We ran r²SCAN on Ba$_{2}$Au$_{2}$Ge (C2/m) and found that its cell volume V (Z = 4) is 617.0 Å³ and its volume per atom is 30.85 Å³.
We ran PBEsol on CsGaH$_{2}$ (Cmcm) and found that its cell volume V is 343.3 Å³ and its number of atoms in the cell is 16.
When Si$_{7}$C (Pm) is calculated with PBEsol, the cell volume V is 137.9 Å³, the number of formula units Z is 1 and the volume per atom is 17.23 Å³.
When ikunolite (Bi4S3) (R-3m) is calculated with r2SCAN+rVV10, the cell volume V (hexagonal axes) is 598.3 Å³ and the number of formula units Z is 3.
We ran r²SCAN on Na$_{2}$MgTl (P6$_{3}$/mmc) and found that its cell volume V (8 atoms) is 228.4 Å³.
When NiAl$_{2}$ (P-3m1) is calculated with MEAM (force field), the cell volume V is 42.20 Å³ and the number of atoms in the cell is 3.
We ran r2SCAN+rVV10 on MgInPO$_{4}$ (R-3) and found that its cell volume V (hexagonal axes, 42 atoms) is 610.7 Å³.
When CuNiZn$_{2}$ (P4/mmm) is calculated with r2SCAN+rVV10, the cell volume V (Z = 1) is 47.36 Å³ and the volume per atom is 11.84 Å³.